First-principles data

C2 Mg1 N2 Se2 in P21/c, #14 by HSE06+D3(BJ) → orientationally averaged effective hole mass (harmonic average) 1.262 m_e
Cr3Ir4MoO20 in P1 by r2SCAN → largest atom-resolved magnetic moment 1.44 μ_B, saturation magnetization 0.00 T, abs((N_↑ − N_↓)/(N_↑ + N_↓)) at E_F 0.00 %, energy gain of the FM state over the most stable alternative spin configuration -10.4 meV per magnetic atom
FeTiTe in F-43m, at 600 K by r2SCAN → lattice thermal conductivity 12 W m⁻¹ K⁻¹, k_L (no isotope scattering) 12 W m⁻¹ K⁻¹, lattice thermal conductivity including grain-boundary scattering (100 nm grains) 8.4 W m⁻¹ K⁻¹, lattice component of thermal diffusivity 4.9 mm²/s, isochoric heat capacity per unit volume 2.43 MJ/(m³ K), heat-capacity-weighted anharmonic phonon linewidth as a percentage of frequency 0.91
Cd1 Hg4 Se4 Te1 in I-4m2, #119 by r2SCAN with spin–orbit coupling (remark: The undoped crystal's own electrons and holes change the coefficient by 10 μV/K or more up to 10¹⁹ per cm³ at 300 K, up to 10²⁰ at 600 K and up to 10²⁰ at 900 K, and the second set's often at heavier doping and lower temperature too. Those values, of which some even have their sign reversed, hang on the gap, and on giving electrons and holes the same relaxation time. r2SCAN can close a real gap) → S_undoped(300 K) with DOS scattering -119 μV/K, S_undoped(600 K) with DOS scattering -92 μV/K, S_undoped(900 K) with DOS scattering -79 μV/K
C4H10CaN2O5 in P-1, #2 by r2SCAN+rVV10 → elastic stiffness C44 7.9 GPa, elastic stiffness C55 14.2 GPa, elastic stiffness C66 22.5 GPa, elastic stiffness C14 0.7 GPa, elastic stiffness C15 -0.3 GPa, elastic stiffness C16 8.0 GPa
amorphous Al80Sc12La8 oxide by r2SCAN+rVV10 (remark: a learned potential made the glass; this method failed its lab check; its conductivities tend to be low) → κ_AF(100 K) 0.487 W m⁻¹ K⁻¹, κ_AF(150 K) 0.753 W m⁻¹ K⁻¹, κ_AF(200 K) 0.954 W m⁻¹ K⁻¹, κ_AF(250 K) 1.10 W m⁻¹ K⁻¹, κ_AF(400 K) 1.35 W m⁻¹ K⁻¹, κ_AF(500 K) 1.43 W m⁻¹ K⁻¹
HfZr2Ni3PdAs4 in Pm by r2SCAN → ⟨q_Bader⟩(Hf) 1.69 e, ⟨q_Bader⟩(Zr) 1.63 e, ⟨q_Bader⟩(Ni) -0.19 e, ⟨q_Bader⟩(Pd) -0.59 e, ⟨q_Bader⟩(As) -0.95 e
scheelite-type yttrium orthovanadate, (114) facet by r2SCAN → surface energy σ 1.00 J/m^2
As1 Li2 O4 Y1 in P2/m, #10 by LAK (remark: doubtful: it includes the strain energy of another functional's geometry) → formation energy -2.16 eV per atom
AlAs3O9 in Cc by HSE06 → calculated minimum direct band gap 4.96 eV, calculated fundamental gap including spin–orbit effects 4.94 eV
La-Zn-In compound LaZn9In2 in R-3m, #166 by r2SCAN → Fermi-level DOS projected onto La 5d orbitals (per eV per La atom) 0.75, Fermi-level DOS projected onto La 4f orbitals (per eV per La atom) 0.13, Fermi-level DOS projected onto Zn 3d orbitals (per eV per Zn atom) 0.008, Fermi-level DOS projected onto In 5s orbitals (per eV per In atom) 0.13, Fermi-level DOS projected onto In 5p orbitals (per eV per In atom) 0.25
Ba1 F1 S2 Y1 in P4/mmm, #123, n-type carriers by HSE06 with spin–orbit coupling → thermoelectric power at 300 K and a carrier density of 1e+18 cm⁻³ -402 μV/K, thermoelectric power at 300 K and a carrier density of 1e+19 cm⁻³ -212 μV/K, thermoelectric power at 300 K and a carrier density of 1e+20 cm⁻³ -68 μV/K
yttrium cobalt ruthenium phosphide YCoRuP2 in I-4m2, #119, 99Ru Mössbauer resonance by r2SCAN → ruthenium isomer shift referenced to metallic ruthenium -0.36 mm/s, quadrupole coupling eQV_zz at the Ru site -0.06 mm/s, electric field gradient (EFG) V_zz at ruthenium nuclei -0.82 ×10²¹ V/m², quadrupole asymmetry parameter for ruthenium 0.00
Cd2 Mg2 Se1 Te3 in C2, #5, (11-1) facet, Mg termination above Te, from the bulk band edges by HSE06 → surface ionization potential (IP) 6.10 eV
potassium silver niobium selenide KAg2NbSe4 in Ama2, #40 by r2SCAN+rVV10 shifted to the HSE06 gap → zero-frequency electronic refractive index 2.47, electronic dielectric constant 6.12, index of refraction n for 589 nm light 2.79, long-wavelength refractive-index anisotropy 0.080, birefringence Δn at 589 nm 0.094, direct optical absorption onset E_onset at 1 μm⁻¹ 2.33 eV
Bi2 Cl1 In1 S4 in C2/m, #12 by r2SCAN+rVV10 (remark: without LO-TO splitting) → highest optical phonon frequency at Γ 300 cm-1
ScAlN2 in P4/mmm, -0.8% biaxial strain in the (001) plane by PET-MAD-S 1.6 (machine-learned potential) → strain energy per atom 1.911 meV atom⁻¹, mean in-plane stress (negative in compression) -3.931 GPa
barium metasilicate (BaSiO3) in P212121, #19 by r2SCAN → hull distance 15 meV atom⁻¹, crystal binding energy relative to isolated atoms 6.27 eV per atom, density ρ 4.41 g/cc; vs lab value: density 4.399 g/cm³ (orthorhombic, 298 K)
Ag-Ga compound Ag4Ga in I4/m, #87 by r2SCAN → abs. cross section per particle volume (small sphere in water, 400–700 nm) 21 μm²/μm³, abs. cross section per particle volume (small sphere in water, 700–1350 nm) 1.6 μm²/μm³
LaLuO3(100) on SnO2(100) by r2SCAN+rVV10 with HSE06 band edges → hole barrier from LaLuO3 into SnO2 0.78 eV, electron barrier from SnO2 into LaLuO3 4.48 eV
Nb-Pd compound NbPd2 in Immm, #71, dilute limit of Mn doping by r2SCAN (remark: it replaces Nb) → E_sol at the solubility limit 0.57 eV, change in volume on solute incorporation -2.0 Å³ per solute atom, impurity magnetic moment 4.0 μ_B
CoGa(110)/K2Se(110) interface by r2SCAN+rVV10 → minimum atom–atom distance between film and substrate 2.51 Å, dipole-induced potential shift at the interface 2.01 eV
Mg4Sb2O9 in P-3c1 by r2SCAN → Mg root mean square displacement (1D RMSD) at 298 K 0.069 Å, Sb root mean square displacement (1D RMSD) at 298 K 0.053 Å, O root mean square displacement (1D RMSD) at 298 K 0.069 Å
KAg2AsO4 in I-42m by r2SCAN → formation energy -1.15 eV per atom